Task: estimate the hybrid DFT (HSE06) result for CdSe₃TeZn₃ (space group R3m).
Answer: unit-cell volume (hexagonal axes) 622.9 Å³ and number of formula units Z 3

Task: estimate the RPBE result for FeSi-type cobalt monosilicide.
Answer: unit cell volume (Z = 4) 88.56 Å³ and volume per atom 11.07 Å³